Simulation summary

tetragonal NiMn2F6 (space group P4_2/mnm) was studied in PBE+U, where its unit cell volume (Z = 2) equals 232.9 Å³.

CsICl2 (space group R-3m) was studied in PBEsol+D3(BJ), where its unit cell volume (hexagonal axes) equals 379.8 Å³ and its number of atoms in the cell equals 12.

Within SOGGA11, Ta4RhSn (space group I422) is found to have a unit cell volume (12 atoms) of 225.6 Å³.

Within r2SCAN, tetragonal Nb7Zr5N3 (space group P4/mmm) is found to have a unit cell volume (Z = 1) of 245.1 Å³.